compound  symmetry  case  method  cubic forces at classical thermal displacements percent of harmonic  four phonon percent of heat carrying phonons scattering  tunnelling percent of conductivity
Pd(SeO3)2  P2_1/c, No. 14  at 600 kelvin  r2SCAN  20  14  7
LuCuO3 (lutetium copper oxide)  Pnma, No. 62  at 600 kelvin  r2SCAN  22  10  12